SevenNet-0 (machine-learned potential) run on trigonal In₂BAs₃ (P3m1, No. 156) finished: unit cell volume = 142.5 Å³, number of formula units Z = 1
r2SCAN+D3(BJ)-ATM run on monoclinic BiCu₂Ba₂S₅ (C2/m, No. 12) finished: unit cell volume (Z = 2) = 466.0 Å³
r2SCAN+U+rVV10 run on orthorhombic FeCo₂Cl₆ (Pnnm, No. 58) finished: unit cell volume (18 atoms) = 362.9 Å³
HSE run on tetragonal GaCuSiTe₄ (I4̄, No. 82) finished: unit cell volume (14 atoms) = 417.5 Å³
r²SCAN run on tetragonal CuNi₂TbSi₆ (P4/nmm, No. 129) finished: unit cell volume = 297.6 Å³, number of atoms in the cell = 20
r2SCAN+U run on V3(PO4)2 (C2/m) finished: cell volume V (Z = 8) = 1071 Å³
HSE run on BaZrCo2 (P4/mmm) finished: conventional cell volume = 89.02 Å³, number of atoms in the cell = 4
PBE+U run on hexagonal Au₃PtGdB (P6/mmm, No. 191) finished: unit-cell volume (12 atoms) = 215.6 Å³, volume per atom = 17.97 Å³
GGA-PBE run on hexagonal BiLa₂I (P6₃/mmc, No. 194) finished: cell volume = 293.1 Å³, number of atoms in the cell = 8
r²SCAN run on orthorhombic InBiO₄ (Cmmm, No. 65) finished: volume of the unit cell = 160.3 Å³, number of formula units Z = 2
r2SCAN+U run on hexagonal CoNaO₂ (P6₃/mmc, No. 194) finished: unit-cell volume (Z = 4) = 149.3 Å³, volume per atom = 9.330 Å³
N12 run on tetragonal Zn₃Pt (I4/mmm, No. 139) finished: volume of the unit cell (8 atoms) = 111.5 Å³